Computed values

We ran r2SCANh on NaLi3SiS4 [Aea2] and found that its magnetic moment is 0.00 μB per formula unit.
We ran GGA-PBE on AlSbO4 (aluminum antimonate) [P21/c] and found that its magnetic moment is 0.00 μB per formula unit.